Calculated properties

Crystal	Symmetry	Functional	Result
LaPt4Al6	P-6m2, no. 187	DFT-r2SCAN	bulk modulus B 150 GPa
La2IrPt3Sb4	P-4m2, no. 115	DFT-r2SCAN	reflectance (λ = 450 nm) 45 %; reflectance (λ = 550 nm) 48 %; reflectance (λ = 633 nm) 49 %; reflectance (λ = 650 nm) 51 %
KTiO2(0001) surface	R-3m, no. 166	DFT-r2SCAN	vacuum work function 2.7 eV
CaAgI3	R-3	DFT-r2SCAN	shear elastic modulus 6 GPa; E-modulus 18 GPa